We ran r²SCAN on CoFe₉Mn₃ (P1) and found that its orbital-resolved DOS at EF for Mn 3d (eV⁻¹ per Mn atom) is 0.60, its orbital-resolved DOS at EF for Fe 3d (eV⁻¹ per Fe atom) is 0.53 and its orbital-resolved DOS at EF for Co 3d (eV⁻¹ per Co atom) is 0.27. When GaSb₃Zr₂ (P-4m2) is calculated with r²SCAN, the reflection dip wavelength λ_dip is 690 nm and the reflectivity at the bottom of the spectral dip is 43 %. When Se vacancy in LaSe2 (P21/c) (site 4e at 0.5 0.68 0.38, in the growth that favours it most) is calculated with r2SCAN+rVV10 with HSE06 band edges (remark: further charges may be stable), the formation energy for EF in the middle of the band gap is -0.09 eV. When AuPd₄Ti₄ (I4/mmm) is calculated with r²SCAN, the CIELAB lightness L* is 79, the color coordinate a* is -1, the b* value is 0.00 and the chroma in the CIE L*a*b* colour space is 1.